{"formula": "tetragonal Ca2GaSn", "sg": "P4/mmm, #123", "xc": "r²SCAN", "E_f [eV per atom]": -0.57}
{"formula": "monoclinic Rb3VO3S", "sg": "P2_1/m, #11", "xc": "r²SCAN", "E_f [eV per atom]": -2.16}
{"formula": "tetragonal ScPt6Al", "sg": "P4/mmm, #123", "xc": "PET-OMat-S (machine-learned potential)", "E_f [eV per atom]": -0.87}
{"formula": "tetragonal CsMgH2F", "sg": "P4/mmm, #123", "xc": "RPA@r²SCAN", "E_f [eV per atom]": -1.34}